DFT results

With r2SCAN, we obtain for monoclinic Y2Mo3O12 [C2/c] a magnetic moment per atom of 0.0 μ_B/atom.

Calculations on orthorhombic AgZn5 [Cmmm] (-1.2% biaxial strain in the (001) plane) with vdW-DF-cx yield a DOS near EF (about ±0.2 eV) of 0.293 states/eV per atom.

Calculations on a pair made of a C substitutional on O and Cu at an interstitial site in corundum (Al2O3) with PBE0 (remark: a level of C_O–Cu_i may be missing) yield a (+/0) defect level above the top of the valence band of 3.96 eV and a (0/-) defect level above the top of the valence band of 5.37 eV.

With r2SCAN shifted to the HSE06 gap, we obtain for orthorhombic K2PtS2 [Immm] a calculated energy difference ΔE (absorption onset minus band gap) of 0.89 eV, a photon energy at which the direct absorption coefficient reaches 10 μm⁻¹ of 3.65 eV, a 589 nm absorption coefficient due to k-conserving transitions of 0.00 per μm and an ideal solar cell efficiency for a 0.5 μm thick absorber with direct absorption only of 2.2 %.